Simulation summary

monoclinic cesium rhodium tin sulfide CsRhSn2S6 [C2/m] by PBE → density 3.65 g/cm³, cohesive energy 3.81 eV/atom
tetragonal LiZnPS4 [I-4], at 4.5 GPa by PBEsol → lowest optical phonon at the zone centre (negative if imaginary) 84.53 cm⁻¹, mean lattice thermal conductivity at 300 K 3.488 W/(m K), lattice thermal conductivity across the c axis at 300 K 3.228 W/(m K), lattice thermal conductivity along the c axis at 300 K 4.008 W/(m K), mean lattice thermal conductivity at 300 K with a single isotope of each element 3.509 W/(m K)
indium nitride InN, +1% uniaxial strain along [0001] by HSE06 → calculated band gap 0.67 eV [experimental value: unstrained InN (P63mc): band gap = 0.67 eV]
TlMgF3 fluoroperovskite by r2SCAN → density 6.98 g/cm³, energy above competing phases -1 meV/atom, cohesive energy 4.36 eV/atom
cubic Cs2GeCl6 [Fm-3m] by GW (G₀W₀@PBE) → calculated band gap 4.82 eV
L21 Ir2MnAl by r2SCAN → largest atomic moment 3.77 μB, magnetisation 0.00 T, size of the spin polarisation at Fermi level 0.0 %, lead of parallel spins over the best other order -31 meV per magnetic atom
orthorhombic Pb2IBr2Cl [Pmc2_1] by r2SCAN+rVV10 → density-of-states mass of the electrons 0.94 mₑ, electron mass in the lightest direction 0.50 mₑ, electron mass in the heaviest direction 0.72 mₑ, electrons' distance to the next band at their edge 0.13 eV, density-of-states mass of the holes 3.19 mₑ, hole mass in the lightest direction 0.69 mₑ
orthorhombic LaBC5 [C222_1] by r2SCAN → energy of formation -0.27 eV per atom
full-Heusler Fe2NbAl [Fm-3m] by PBEsol, fully quasi-harmonic → mean linear thermal expansion at 300 K in the full quasi-harmonic approximation by PBEsol 7.1 10⁻⁶/K
tetragonal cesium palladium fluoride CsPdF4 [P4/mbm] by r2SCAN → volume 17.3 Å³ per atom
orthorhombic sodium mercury sulfide Na2HgS2 [Pnnm] by r2SCAN+rVV10 → density 4.21 g/cm³, energy above competing phases 22 meV/atom, cohesive energy 2.73 eV/atom
B3 ZnO, -2% biaxial strain in the (001) plane by WC → calculated band gap 0.57 eV [experimental value: unstrained ZnO (zinc blende, F-43m): band gap = 3.27 eV]
rhombohedral Cs2TiAs2O6 [R-3m] by HSE06 → calculated band gap 3.19 eV
rhombohedral Rb-Na-Au-Bi compound RbNa2Au3Bi2 [R-3m] by r2SCAN+rVV10 → net moment 0.00 μB per atom
rhombohedral InAlNSb [R3m], on the lattice of InGaNSb by PBE+D3(BJ) (remark: doubtful) → mean Fermi velocity 4.252 10⁵ m/s
orthorhombic cesium tantalum telluride Cs3Ta2Te6 [C222] by r2SCAN → density 5.25 g/cm³, cohesive energy 3.73 eV/atom, states at Fermi level 0.133 per eV per atom